Ti₂NiCuBa₄O₁₂ [C2/m] by DFT-r2SCAN → formation energy -2.54 eV per atom
francium lithium molybdenum oxide FrLiMoO₄ [F-43m] by r²SCAN+U → formation energy -2.23 eV per atom
potassium gold telluride KAuTe₂ [P4/mbm] by DFT-HSE06 → formation energy -0.58 eV per atom
thallium neptunium bromide TlNp₂Br₈ [P-1] by r²SCAN+rVV10 → formation energy -1.61 eV per atom
palladium copper gallium arsenide Pd₄CuGaAs [P4/mmm] by DFT-r2SCAN → formation energy -0.43 eV per atom
Hf₂FeCo₃ intermetallic [R-3m] by DFT-r2SCAN → formation energy -0.28 eV per atom
iridium copper silicide Ir₂CuSi [Fm-3m] by DFT-r2SCAN → formation energy -0.36 eV per atom
HfPtS2Se2 [P3m1] by HSE06+D3(BJ) (remark: doubtful: it includes the strain energy of another functional's geometry) → formation energy -1.07 eV per atom
C₈H₆N₂O₂Se₄ [P-1] by r²SCAN+D3(BJ) → formation energy -0.10 eV per atom
TaRh intermetallic [P4/mmm] by DFT-PBEsol → formation energy -0.48 eV per atom
CsKCd2P2 [P-3m1] by PET-MAD-S 1.6 (machine-learned potential) → formation energy -0.48 eV per atom
ditungsten carbide [Pnma] by PET-OMat-S (machine-learned potential) → formation energy -0.03 eV per atom; vs experimental value: W2C (P-3m1): formation enthalpy -0.0912 eV/atom (298 K)
ordered SnS₀.₈Se₀.₂ [R-3m] by DFT-HSE06 → formation energy -0.36 eV per atom
UTlSe₂F [P2₁/m] by r²SCAN+rVV10 → formation energy -1.79 eV per atom
ScRhCd4 [F-43m] by PET-OMAD-S (machine-learned potential) → formation energy -0.09 eV per atom
CeNiPuO6 [P-31c] by r²SCAN+U → formation energy -2.66 eV per atom